DFT results

Within DFT (r2SCAN), orthorhombic Be$_{4}$W$_{3}$B$_{4}$ [Immm] is found to have a volume of the conventional unit cell (22 atoms) of 193.4 Å³.
cubic GaIn$_{3}$N$_{4}$ [P-43m] was studied in PET-MAD-S 1.6 (machine-learned potential), where its volume of the conventional unit cell equals 115.5 Å³ and its number of atoms in the cell equals 8.
Within r2SCAN+U, CrTiO4 [P21/c] is found to have a unit cell volume (Z = 2) of 119.5 Å³.
tetragonal MnGeP$_{2}$ [I-42d] was studied in HSE06+D3, where its volume of the conventional unit cell equals 323.7 Å³ and its number of formula units Z equals 4.
hexagonal Sc$_{4}$MgC$_{2}$S [P-6m2] was studied in DFT (r2SCAN), where its conventional cell volume equals 140.8 Å³ and its number of atoms in the cell equals 8.
tetragonal InCuCl$_{4}$ [I-4] was studied in r2SCAN+rVV10, where its unit-cell volume equals 301.2 Å³ and its number of formula units Z equals 2.
Within AM05, cubic Sn$_{2}$Ir [Fm-3m] is found to have a unit-cell volume of 254.4 Å³ and a number of atoms in the cell of 12.
orthorhombic Hf$_{2}$Ti [Cmmm] was studied in PET-OMat-S (machine-learned potential), where its cell volume V equals 247.3 Å³ and its number of formula units Z equals 4.
orthorhombic SnGeO$_{4}$ [Imm2] was studied in DFT (PBE), where its volume of the conventional unit cell (48 atoms) equals 535.9 Å³.
Within r2SCAN+rVV10, ZnSnSiO5 [Cmme] is found to have a conventional cell volume of 377.3 Å³, a number of atoms in the cell of 32 and a volume per atom of 11.79 Å³.
Within hybrid DFT (HSE06), rhombohedral ScLaO$_{3}$ [R3c] is found to have a volume of the conventional unit cell (hexagonal axes) of 399.9 Å³ and a number of formula units Z of 6.
Within DFT (r2SCAN), monoclinic V$_{2}$Ca$_{3}$O$_{8}$ [C2/m] is found to have a volume of the unit cell of 336.4 Å³, a number of atoms in the cell of 26 and a volume per atom of 12.94 Å³.
Sn5As6 [P-3m1] was studied in DFT (r2SCAN), where its volume of the conventional unit cell equals 316.5 Å³, its number of atoms in the cell equals 11 and its volume per atom equals 28.77 Å³.
orthorhombic Sn$_{2}$CrTiO$_{8}$ [Immm] was studied in SOGGA, where its volume of the conventional unit cell (Z = 2) equals 263.7 Å³.
chalcopyrite ZnGeAs$_{2}$ was studied in DFT (PBEsol), where its unit cell volume (16 atoms) equals 358.4 Å³ and its volume per atom equals 22.40 Å³.
Within r2SCAN+D3(BJ), tetragonal Al$_{4}$In$_{2}$Ag$_{3}$Li$_{3}$Se$_{12}$ [I-4] is found to have a conventional cell volume of 1173 Å³ and a number of formula units Z of 2.
hexagonal ZnYSb [P6$_{3}$/mmc] was studied in DFT (r2SCAN), where its cell volume V (6 atoms) equals 137.7 Å³ and its volume per atom equals 22.95 Å³.
cubic Ga$_{2}$PtLi [Fm-3m] was studied in DFT (PBEsol), where its unit-cell volume equals 227.5 Å³ and its number of atoms in the cell equals 16.
Within SevenNet-l3i5 (machine-learned potential), rhombohedral W$_{2}$Ti$_{3}$Si$_{2}$C$_{7}$ [R3m] is found to have a unit cell volume (hexagonal axes, 42 atoms) of 515.8 Å³.
RhNiCuAl3 [Cmcm] was studied in SevenNet-0 (machine-learned potential) (remark: doubtful: it relaxed to a cell whose proportions differ from the given one's by over 8%), where its unit cell volume equals 321.4 Å³, its number of formula units Z equals 4 and its volume per atom equals 13.39 Å³.
Within DFT (r2SCAN), tetragonal Au$_{2}$BeSiS$_{4}$ [I-4] is found to have a conventional cell volume (16 atoms) of 300.6 Å³.
Within DFT (PBEsol), hexagonal CoFeAs [P-62m] is found to have a volume of the unit cell of 106.6 Å³ and a number of formula units Z of 3.
Within DFT (PBEsol), NpTe [Fm-3m] is found to have a conventional cell volume of 227.3 Å³ and a number of formula units Z of 4.
ScNbSnB2 [P3m1] was studied in DFT (r2SCAN), where its cell volume equals 70.50 Å³ and its number of formula units Z equals 1.
hexagonal Ag$_{3}$Ca$_{3}$As$_{2}$P [P-6] was studied in DFT (PBEsol), where its cell volume (Z = 1) equals 180.9 Å³.
Within PET-OMAD-S (machine-learned potential), monoclinic HfSnSi$_{2}$O$_{8}$ [P2/m] is found to have a cell volume V of 120.1 Å³, a number of atoms in the cell of 12 and a volume per atom of 10.01 Å³.
Within r2SCAN+rVV10, monoclinic VFe$_{2}$Se$_{4}$ [C2/m] is found to have a volume of the unit cell of 267.8 Å³ and a number of atoms in the cell of 14.
Within r2SCAN+rVV10, monoclinic HgCu$_{2}$GeTe$_{3}$S [Cm] is found to have a volume of the conventional unit cell (Z = 2) of 413.8 Å³ and a volume per atom of 25.86 Å³.
Within rVV10, Bi2Se [P-3m1] is found to have a unit cell volume of 389.6 Å³ and a number of formula units Z of 4.
Within SevenNet-l3i5+D3(BJ) (machine-learned potential), monoclinic HfZn$_{2}$O$_{4}$ [C2/m] is found to have a conventional cell volume of 177.0 Å³ and a number of formula units Z of 2.
layered CoLiO2 was studied in DFT (PBEsol), where its unit-cell volume (hexagonal axes) equals 94.85 Å³, its number of atoms in the cell equals 12 and its volume per atom equals 7.904 Å³.
Within SOGGA, orthorhombic CdHg$_{3}$Se$_{2}$Te$_{2}$ [Pmm2] is found to have a conventional cell volume of 249.6 Å³ and a number of formula units Z of 1.